DFT results

Formula	Symmetry	Theory	Result
Al1 Cr3 S8 Zn2	R$\bar{3}$m, #166	r2SCAN	square root of the per-axis mean-square displacement (MSD) of Zn at 298 K 0.088 Å; square root of the per-axis mean-square displacement (MSD) of Al at 298 K 0.083 Å; square root of the per-axis mean-square displacement (MSD) of Cr at 298 K 0.072 Å; square root of the per-axis mean-square displacement (MSD) of S at 298 K 0.076 Å
NaUO3	Pnma	r2SCAN+U	square root of the per-axis mean-square displacement (MSD) of Na at 298 K 0.126 Å; square root of the per-axis mean-square displacement (MSD) of U at 298 K 0.059 Å; square root of the per-axis mean-square displacement (MSD) of O at 298 K 0.100 Å